First-principles data

## triclinic C16H24Br4N2Zn (#1)
r²SCAN+rVV10 shifted to the HSE06 gap results
refractive index n (λ → ∞): 1.74
high-frequency dielectric constant: 3.04
refractive index at 589 nm: 1.78
birefringence in the long-wavelength limit: 0.201
birefringence at a wavelength of 589 nm: 0.223
constringence: 27

## FrH2AsO4 (Fdd2)
r²SCAN shifted to the HSE06 gap results
refractive index n (λ → ∞): 1.59
high-frequency dielectric constant: 2.54
refractive index at 589 nm: 1.61
birefringence in the long-wavelength limit: 0.046
birefringence at a wavelength of 589 nm: 0.047
constringence: 59

## NaErMgCl6 (P-31c)
r²SCAN+rVV10 shifted to the HSE06 gap results
refractive index n (λ → ∞): 1.70
high-frequency dielectric constant: 2.90
refractive index at 589 nm: 1.72
birefringence in the long-wavelength limit: 0.021
birefringence at a wavelength of 589 nm: 0.023
constringence: 46

## triclinic C18H20N2NiO4 (#2)
r²SCAN+rVV10 shifted to the HSE06 gap results
refractive index n (λ → ∞): 1.86
high-frequency dielectric constant: 3.44
refractive index at 589 nm: 1.92
birefringence in the long-wavelength limit: 0.548
birefringence at a wavelength of 589 nm: 0.630
constringence: 17

## monoclinic Ca2MnN2 (#12)
r²SCAN shifted to the HSE06 gap results
refractive index n (λ → ∞): 3.77
high-frequency dielectric constant: 14.2
refractive index at 589 nm: 2.89
birefringence in the long-wavelength limit: 1.854
birefringence at a wavelength of 589 nm: 1.610
photon energy hν at the 1 per micron onset of direct absorption: 0.66 eV

## trigonal Ca10(PO4)6Te (#147)
r²SCAN shifted to the HSE06 gap results
refractive index n (λ → ∞): 1.75
high-frequency dielectric constant: 3.06
refractive index at 589 nm: 1.77
birefringence in the long-wavelength limit: 0.017
birefringence at a wavelength of 589 nm: 0.021
constringence: 43

## monoclinic NH4La(C2O4)2 (#14)
r²SCAN+rVV10 shifted to the HSE06 gap results
refractive index n (λ → ∞): 1.67
high-frequency dielectric constant: 2.80
refractive index at 589 nm: 1.70
birefringence in the long-wavelength limit: 0.183
birefringence at a wavelength of 589 nm: 0.196
constringence: 47

## orthorhombic Cs2CeS3 (#63)
r²SCAN+rVV10 shifted to the HSE06 gap results
refractive index n (λ → ∞): 2.11
high-frequency dielectric constant: 4.45
refractive index at 589 nm: 2.41
birefringence in the long-wavelength limit: 0.147
birefringence at a wavelength of 589 nm: 0.353
photon energy hν at the 1 per micron onset of direct absorption: 2.32 eV

## C13H16N4O2 (P21212)
r²SCAN+rVV10 shifted to the HSE06 gap results
refractive index n (λ → ∞): 1.72
high-frequency dielectric constant: 2.95
refractive index at 589 nm: 1.75
birefringence in the long-wavelength limit: 0.075
birefringence at a wavelength of 589 nm: 0.086
constringence: 32

## orthorhombic Rb3BrCl2 (#71)
r²SCAN+rVV10 shifted to the HSE06 gap results
refractive index n (λ → ∞): 1.57
high-frequency dielectric constant: 2.45
refractive index at 589 nm: 1.58
birefringence in the long-wavelength limit: 0.001
birefringence at a wavelength of 589 nm: 0.001
constringence: 45

## monoclinic BaTi2(P2O7)2 (#15)
r²SCAN+U shifted to the HSE06 gap results
refractive index n (λ → ∞): 1.69
high-frequency dielectric constant: 2.86
refractive index at 589 nm: 1.71
birefringence in the long-wavelength limit: 0.029
birefringence at a wavelength of 589 nm: 0.033
constringence: 46

## monoclinic Pm4N2S3 (#12)
r²SCAN shifted to the HSE06 gap results
refractive index n (λ → ∞): 2.44
high-frequency dielectric constant: 5.98
refractive index at 589 nm: 2.62
birefringence in the long-wavelength limit: 0.044
birefringence at a wavelength of 589 nm: 0.035
photon energy hν at the 1 per micron onset of direct absorption: 2.97 eV

## monoclinic Li2CrCl4 (#15)
r²SCAN+U shifted to the HSE06 gap results
refractive index n (λ → ∞): 1.70
high-frequency dielectric constant: 2.89
refractive index at 589 nm: 1.72
birefringence in the long-wavelength limit: 0.043
birefringence at a wavelength of 589 nm: 0.044
constringence: 41

## orthorhombic Cd3V2O8 (cadmium orthovanadate) (#64)
r²SCAN shifted to the HSE06 gap results
refractive index n (λ → ∞): 2.07
high-frequency dielectric constant: 4.29
refractive index at 589 nm: 2.13
birefringence in the long-wavelength limit: 0.056
birefringence at a wavelength of 589 nm: 0.059
constringence: 24

## triclinic LiPuH2Cl8 (#2)
r²SCAN+rVV10 shifted to the HSE06 gap results
refractive index n (λ → ∞): 1.87
high-frequency dielectric constant: 3.51
refractive index at 589 nm: 1.97
birefringence in the long-wavelength limit: 0.074
birefringence at a wavelength of 589 nm: 0.077
photon energy hν at the 1 per micron onset of direct absorption: 2.78 eV

## tetragonal Tl2PbI2Br2 (#139)
r²SCAN shifted to the HSE06 gap with spin–orbit coupling results
refractive index n (λ → ∞): 2.41
high-frequency dielectric constant: 5.81
refractive index at 589 nm: 2.66
birefringence in the long-wavelength limit: 0.290
birefringence at a wavelength of 589 nm: 0.615
photon energy hν at the 1 per micron onset of direct absorption: 1.62 eV

## orthorhombic Li4CrO4 (#63)
r²SCAN+U shifted to the HSE06 gap results
refractive index n (λ → ∞): 1.80
high-frequency dielectric constant: 3.25
refractive index at 589 nm: 1.84
birefringence in the long-wavelength limit: 0.082
birefringence at a wavelength of 589 nm: 0.094
constringence: 27

## monoclinic CsPaOBr4 (#12)
r²SCAN+rVV10 shifted to the HSE06 gap results
refractive index n (λ → ∞): 1.88
high-frequency dielectric constant: 3.55
refractive index at 589 nm: 1.94
birefringence in the long-wavelength limit: 0.122
birefringence at a wavelength of 589 nm: 0.147
constringence: 23

## monoclinic Cs3La2CeTe6 (#12)
r²SCAN+rVV10 shifted to the HSE06 gap results
refractive index n (λ → ∞): 2.23
high-frequency dielectric constant: 4.96
refractive index at 589 nm: 2.35
birefringence in the long-wavelength limit: 0.089
birefringence at a wavelength of 589 nm: 0.119
photon energy hν at the 1 per micron onset of direct absorption: 3.58 eV

## monoclinic Li2HgS2 (#12)
r²SCAN shifted to the HSE06 gap results
refractive index n (λ → ∞): 2.08
high-frequency dielectric constant: 4.31
refractive index at 589 nm: 2.16
birefringence in the long-wavelength limit: 0.568
birefringence at a wavelength of 589 nm: 0.656
constringence: 17

## cubic Cs2KTlBr6 (#225)
r²SCAN+rVV10 shifted to the HSE06 gap results
refractive index n (λ → ∞): 1.81
high-frequency dielectric constant: 3.28
refractive index at 589 nm: 1.88
photon energy hν at the 1 per micron onset of direct absorption: 2.95 eV
theoretical offset of the absorption onset above the band gap: 0.35 eV
photon energy hν at the 10 per micron onset of direct absorption: 3.46 eV

## triclinic Rb2TiSeS2 (#2)
r²SCAN+rVV10 shifted to the HSE06 gap results
refractive index n (λ → ∞): 2.05
high-frequency dielectric constant: 4.21
refractive index at 589 nm: 2.20
birefringence in the long-wavelength limit: 0.246
birefringence at a wavelength of 589 nm: 0.309
photon energy hν at the 1 per micron onset of direct absorption: 2.44 eV

## monoclinic C10H4Cl2N4S4 (#14)
r²SCAN+rVV10 shifted to the HSE06 gap results
refractive index n (λ → ∞): 2.29
high-frequency dielectric constant: 5.23
birefringence in the long-wavelength limit: 1.141
birefringence at a wavelength of 589 nm: 4.292
photon energy hν at the 1 per micron onset of direct absorption: 2.10 eV
theoretical offset of the absorption onset above the band gap: 0.08 eV

## Bi3InS6 (R3m)
r²SCAN shifted to the HSE06 gap with spin–orbit coupling results
refractive index n (λ → ∞): 3.57
high-frequency dielectric constant: 12.8
refractive index at 589 nm: 4.50
birefringence in the long-wavelength limit: 0.213
birefringence at a wavelength of 589 nm: 0.287
photon energy hν at the 1 per micron onset of direct absorption: 1.01 eV

## orthorhombic NpTa2N5 (#63)
r²SCAN shifted to the HSE06 gap results
refractive index n (λ → ∞): 2.98
high-frequency dielectric constant: 8.90
refractive index at 589 nm: 3.44
birefringence in the long-wavelength limit: 0.195
birefringence at a wavelength of 589 nm: 0.440
photon energy hν at the 1 per micron onset of direct absorption: 2.08 eV

## low-temperature lawsonite CaAl2Si2O7(OH)2·H2O (#33)
r²SCAN shifted to the HSE06 gap results
refractive index n (λ → ∞): 1.64
high-frequency dielectric constant: 2.70
refractive index at 589 nm: 1.66
birefringence in the long-wavelength limit: 0.026
birefringence at a wavelength of 589 nm: 0.027
constringence: 83
observed: CaAl2Si2O7(OH)2(H2O) (lawsonite, Cmcm): size of the birefringence 0.019 (at 589 nm)

## rhombohedral Rb4CaCl6 (#167)
r²SCAN+rVV10 shifted to the HSE06 gap results
refractive index n (λ → ∞): 1.59
high-frequency dielectric constant: 2.53
refractive index at 589 nm: 1.61
birefringence in the long-wavelength limit: 0.007
birefringence at a wavelength of 589 nm: 0.008
constringence: 50

## monoclinic Rb2KTl3Cl6 (#12)
r²SCAN+rVV10 shifted to the HSE06 gap results
refractive index n (λ → ∞): 1.79
high-frequency dielectric constant: 3.22
refractive index at 589 nm: 1.84
birefringence in the long-wavelength limit: 0.001
birefringence at a wavelength of 589 nm: 0.001
constringence: 27

## C24H22ClNO3 (P1)
r²SCAN+rVV10 shifted to the HSE06 gap results
refractive index n (λ → ∞): 1.78
high-frequency dielectric constant: 3.17
refractive index at 589 nm: 1.84
birefringence in the long-wavelength limit: 0.257
birefringence at a wavelength of 589 nm: 0.310
constringence: 16

## triclinic V4O5F7 (#1)
r²SCAN+U shifted to the HSE06 gap results
refractive index n (λ → ∞): 1.91
high-frequency dielectric constant: 3.66
refractive index at 589 nm: 1.99
birefringence in the long-wavelength limit: 0.490
birefringence at a wavelength of 589 nm: 0.543
constringence: 14

## trigonal LiMnPuO6 (#163)
r²SCAN shifted to the HSE06 gap results
refractive index n (λ → ∞): 2.47
high-frequency dielectric constant: 6.11
refractive index at 589 nm: 2.67
birefringence in the long-wavelength limit: 0.427
birefringence at a wavelength of 589 nm: 0.508
photon energy hν at the 1 per micron onset of direct absorption: 2.63 eV

## monoclinic LaSiTe3 (#14)
r²SCAN+rVV10 shifted to the HSE06 gap results
refractive index n (λ → ∞): 3.03
high-frequency dielectric constant: 9.16
refractive index at 589 nm: 3.55
birefringence in the long-wavelength limit: 0.049
birefringence at a wavelength of 589 nm: 0.049
photon energy hν at the 1 per micron onset of direct absorption: 2.25 eV